Task: estimate the r²SCAN+rVV10 result for CuHgI$_{2}$ (space group P2/m, No. 10).
Answer: mean atoms-in-molecules (AIM) basin volume for Cu 15.5 Å^3, mean atoms-in-molecules (AIM) basin volume for Hg 31.0 Å^3 and mean atoms-in-molecules (AIM) basin volume for I 41.0 Å^3

Q: What does DFT-r2SCAN give for VCr$_{3}$Ni$_{12}$ (space group P4/mmm, No. 123)?
A: The d$_{NN}$(Ni–Ni) is 2.46 Å, the minimum V–Ni interatomic distance is 2.46 Å and the minimum Cr–Ni interatomic distance is 2.48 Å.

Task: estimate the DFT-r2SCAN result for Ca$_{3}$Pd$_{4}$Si$_{2}$ (space group C2/m, No. 12).
Answer: spectral width of the hyperbolic regime 0.47 eV and mean imaginary part of the interband dielectric function from 800 to 2500 nm 28

Q: What does DFT-r2SCAN give for Bi$_{6}$ZrO$_{8}$(PO$_{4}$)$_{2}$ (space group C2, No. 5)?
A: The centre of the most intense infrared absorption band is 890 cm-1, the highest infrared intensity among the vibrational modes is 2878 km/mol, the sum of IR intensities is 26726 km/mol and the highest polar LO phonon frequency is 1164 cm-1.

Task: estimate the DFT-HSE06 result for substitutional germanium on the lanthanum site adjacent to interstitial oxygen (Ge$_\text{La}$–O$_\text{i}$) in A-type La$_{2}$O$_{3}$ (remark: some electrons of Ge_La–O_i(-5) may be the host's own; the host may rearrange around Ge_La–O_i(-5)).
Answer: metastable (4-/5-) level relative to the valence band maximum 4.32 eV and metastable (4-/5-) level's depth below the conduction band minimum 0.99 eV

Task: estimate the r²SCAN+rVV10 with HSE06 band edges result for I-42m Cu2CdSiTe4(001) on Fdd2 Sr3P4(100).
Answer: barrier height for holes going from the film to the substrate 0.53 eV and barrier height for electrons going from the substrate to the film 0.16 eV

Q: What does MS0 give for GaAlPSb (space group P$\bar{4}$m2, No. 115) (external pressure of 4.5 GPa)?
A: The cell volume per atom is 23.1 Å³/atom.

Task: estimate the r²SCAN+rVV10 shifted to the HSE06 gap result for Cs2TaSeBr5 (space group I4mm).
Answer: refractive index at 589 nm (E ⊥ c) 2.10 and refractive index along the c axis at 589 nm 2.34

Task: estimate the r²SCAN+rVV10 result for Li$_{3}$BiBr$_{6}$ (space group C2/m, No. 12).
Answer: enthalpy of formation -1.36 eV per atom

Task: estimate the DFT-r2SCAN result for La$_{6}$Mg$_{5}$Al (space group Cmmm, No. 65).
Answer: elastic stiffness constant C$_{11}$ 76.8 GPa, elastic stiffness constant C$_{12}$ 2.3 GPa, elastic stiffness constant C$_{13}$ 29.9 GPa, elastic stiffness constant C$_{22}$ 75.9 GPa, elastic stiffness constant C$_{23}$ 29.9 GPa and elastic stiffness constant C$_{33}$ 47.3 GPa

Task: estimate the r²SCAN+rVV10 result for Rb$_{4}$RhSCl$_{12}$ (space group P4/mmm, No. 123).
Answer: mass per unit volume 3.20 g/cm³

Task: estimate the DFT-r2SCAN result for Sr$_{3}$Mg$_{2}$As$_{4}$ (space group C2/m, No. 12).
Answer: cell volume per atom 26.6 Å³/atom

Q: What does r²SCAN+rVV10 and PBEsol give for BaGdAuSe3 (space group Cmcm)?
A: The electronic contribution to the dielectric constant is 8.75, the optical refractive index is 2.96, the double refraction is 0.240, the reflectance R (hν < E$_{g}$) is 0.245, the clamped-ion polarisability is 27.5 Å³ per formula unit and the highest polar LO phonon frequency is 186 cm-1.

Q: What does DFT-HSE06 give for GaAl$_{3}$P$_{2}$As$_{2}$ (11$\bar{2}$0) (space group P3m1, No. 156) (9.8 Å thick film)?
A: The mean NN distance is 2.372 Å, the slab thickness d between the centres of the outermost atoms is 8.443 Å and the separation of the closest pair of atoms is 2.290 Å.

Q: What does DFT-PBEsol give for the (11-20) surface of Pr2O2S (space group P-3m1) (3.9 Å film)?
A: The surface formation energy is 0.96 J m-2.

Q: What does DFT-r2SCAN give for PbFCl-type NdSeF?
A: The mass per unit volume is 6.87 g/cm³ and the signed distance to the hull of all other phases (positive above) is -10 meV/atom.